Computed values

hexagonal ZrCoSn (P6̄2m) | r2SCAN meta-GGA | unit cell volume 158.7 Å³ | number of atoms in the cell 9
CaHf2O2N2 (R-3m) | rev-vdW-DF2 | unit cell volume (hexagonal axes) 300.7 Å³ | number of atoms in the cell 21
ε-FeSi (P213) | DFT (PBEsol) | unit cell volume (Z = 4) 85.54 Å³
α-rhombohedral B | HSE06 hybrid DFT | unit cell volume (hexagonal axes, 36 atoms) 257.4 Å³
hexagonal Y₂NF₂Br (P6̄m2) | DFT-LDA | unit cell volume (Z = 2) 201.9 Å³
tetragonal GeSi₃ (P4̄m2) | AM05 | unit cell volume 82.76 Å³ | number of formula units Z 1
hexagonal RaGa₄O₇ (P6₃/m) | r2SCAN meta-GGA | unit cell volume (24 atoms) 311.8 Å³
orthorhombic YPdP (Pnma) | r2SCAN meta-GGA | unit cell volume (12 atoms) 215.4 Å³
tetragonal RbLiMnO₂ (P4̄m2) | r2SCAN meta-GGA | unit cell volume (5 atoms) 81.05 Å³
La2ScMoO6 (R-3) | r2SCAN meta-GGA | unit cell volume (hexagonal axes) 397.5 Å³ | number of formula units Z 3
As2SeO6 (Ccce) | r2SCAN meta-GGA (remark: doubtful: it relaxed to a cell whose proportions differ from the given one's by over 8%) | unit cell volume (Z = 4) 450.6 Å³ | volume per atom 12.52 Å³
cubic WIrCu₄ (F4̄3m) | HSE06 hybrid DFT | unit cell volume 296.1 Å³ | number of formula units Z 4
Fe6CoPd5 (Immm) | r2SCAN meta-GGA | unit cell volume (Z = 2) 320.9 Å³
Ca3FeAlSi3O12 (Ia-3) | r²SCAN+U | unit cell volume (Z = 8) 1710 Å³ | volume per atom 10.69 Å³
NbSe4 (P4/mcc) | HSE06 hybrid DFT | unit cell volume (10 atoms) 221.5 Å³
CePd5As (P4/mmm) | r2SCAN meta-GGA | unit cell volume (Z = 1) 121.8 Å³
cubic TiIr₄Pt (F4̄3m) | SCAN+rVV10 | unit cell volume (24 atoms) 360.4 Å³
trigonal AuSbAsCl (P3m1) | PBE+D3(BJ) | unit cell volume 203.3 Å³ | number of formula units Z 2
orthorhombic RuGa (Pnma) | PET-OMAD-S (machine-learned potential) | unit cell volume (Z = 4) 115.3 Å³
monoclinic RhPoAt (C2/m) | r²SCAN+rVV10 | unit cell volume 357.1 Å³ | number of formula units Z 4
cubic Mg₂Hg₂OF₆ (Fd3̄m) | r2SCAN meta-GGA | unit cell volume (Z = 8) 1096 Å³ | volume per atom 12.45 Å³
SrTa2N4 (P2/m) | r2SCAN meta-GGA | unit cell volume (Z = 1) 101.9 Å³
zinc-blende SiGe (F-43m) | DFT (PBEsol) | unit cell volume 169.9 Å³ | number of formula units Z 4
monoclinic Ba₂CuTaTe₅ (P2₁/c) | r2SCAN meta-GGA | unit cell volume 2664 Å³ | number of atoms in the cell 72
rhombohedral Cs₄BaSb₂ (R3m) | r2SCAN meta-GGA | unit cell volume (hexagonal axes, Z = 3) 1072 Å³
tetragonal Nb₇Au (P4/mmm) | DFT (PBEsol) | unit cell volume (8 atoms) 139.5 Å³
CoRuP2 (P21/m) | MACE-MPA-0 (machine-learned potential) | unit cell volume (8 atoms) 101.3 Å³
WRuNi2 (I4/mmm) | MACE-MPA-0 (machine-learned potential) | unit cell volume 101.8 Å³ | number of formula units Z 2
tetragonal Co₃Pt₂Cu₃ (P4mm) | EAM (force field) | unit cell volume 94.83 Å³ | number of formula units Z 1
MoSi2-type Ti2Pd (I4/mmm) | PET-OMat-S (machine-learned potential) | unit cell volume (6 atoms) 96.93 Å³ | volume per atom 16.15 Å³
trigonal Pb₃Zn₃S₄Te₂ (P3m1) | WC | unit cell volume (Z = 1) 331.0 Å³ | volume per atom 27.58 Å³
Rb2CdBr4 (I4/mmm) | r2SCAN meta-GGA | unit cell volume 517.5 Å³ | number of atoms in the cell 14 | volume per atom 36.96 Å³